Within r2SCAN+rVV10 with HSE06 band edges, cubic HfO2 (110) on NbFeSb (110) is found to have a valence offset (film less substrate) of -3.98 eV and a conduction offset (film less substrate) of 0.19 eV.
ZnTe (110) on ZrSiO4 (100) was studied in r2SCAN+rVV10 with HSE06 band edges, where its valence offset (film less substrate) equals 3.73 eV and its conduction offset (film less substrate) equals -0.726 eV.
Within r2SCAN+rVV10 with HSE06 band edges, AlAs (110) on Ba2CaWO6 (101), coincidence cell 4 is found to have a valence offset (film less substrate) of 1.72 eV and a conduction offset (film less substrate) of -0.541 eV.
Within r2SCAN+rVV10 with HSE06 band edges, Pnma LaInO3(001) on Pnnm RuSb2(010) is found to have a valence offset (film less substrate) of -1.89 eV and a conduction offset (film less substrate) of 1.93 eV.
Within r2SCAN+rVV10 with HSE06 band edges, ZnAl2O4 (100) on cubic PbTiO3 (100) is found to have a valence offset (film less substrate) of -1.63 eV and a conduction offset (film less substrate) of 1.70 eV.
Within r2SCAN+rVV10 with HSE06 band edges, MgO2H2 (0001) on Sr2Ge (100) is found to have a valence offset (film less substrate) of -5.28 eV and a conduction offset (film less substrate) of 0.480 eV.
Within r2SCAN+rVV10 with HSE06 band edges, cubic GeTe (100) on Gd2O3 (110) (remark: 4f levels left out) is found to have a valence offset (film less substrate) of 3.44 eV and a conduction offset (film less substrate) of -1.67 eV.
BaGeO3 (001) on KTbS2 (10-14) was studied in r2SCAN+rVV10 with HSE06 band edges (remark: 4f levels left out), where its valence offset (film less substrate) equals -2.25 eV and its conduction offset (film less substrate) equals 0.116 eV.